Calculations on NaRa2IO6 in P63/mmc with r²SCAN yield a magnetic moment of 0.00 μB/formula unit.
Calculations on manganese germanium diphosphide in I-42d with vdW-DF2 (remark: in its own antiferromagnetic order) yield a magnetic moment of 0.00 μB/formula unit.
With r²SCAN, we obtain for intermetallic Ti3MnRh4 in P4/mmm a magnetic moment of 0.00 μB/formula unit.
With r2SCAN0, we obtain for Ba2CrO5 (barium chromium oxide) in C2/m a magnetic moment of 0.00 μB/formula unit.
With r²SCAN, we obtain for TiHf2VO8 (titanium hafnium vanadium oxide) in C222 (remark: another spin order may be lower) a magnetic moment of 1.00 μB/formula unit.
With GGA-PBEsol, we obtain for WCoNi6 in Fmmm (remark: other calculations of this phase find no net moment) a magnetic moment of 1.07 μB/formula unit.
With r2SCANh, we obtain for LaTaON2 in Fmmm a magnetic moment of 0.00 μB/formula unit.
With HSE, we obtain for TbNi2B2C in I4/mmm (remark: other calculations of this phase find no net moment) a magnetic moment of 6.47 μB/formula unit.
With r2SCAN+U, we obtain for Ba24Mn7NbO40 (barium manganese niobium oxide) in I-4m2 (remark: the magnetic order is undecided) a magnetic moment of 4.00 μB/formula unit.
With r²SCAN, we obtain for Y3C4 (yttrium carbide) in P4/mnc a magnetic moment of 0.00 μB/formula unit.
Calculations on NaCaP (sodium calcium phosphide) in P-62m with r²SCAN yield a magnetic moment of 0.00 μB/formula unit.
Calculations on lithium nitride hydride in I41/a with HSE yield a magnetic moment of 0.00 μB/formula unit.
Calculations on MgScGaO4 (magnesium scandium gallium oxide) in R3m with r²SCAN yield a magnetic moment of 0.00 μB/formula unit.
With MS2, we obtain for HfNb3S2 in P4mm a magnetic moment of 0.00 μB/formula unit.
Calculations on BaLaMn2S5 (barium lanthanum manganese sulfide) in P4/mmm with r²SCAN (remark: other calculations of this phase find no net moment) yield a magnetic moment of 8.99 μB/formula unit.
Calculations on LiLuF4 in I4/mcm with r²SCAN yield a magnetic moment of 0.00 μB/formula unit.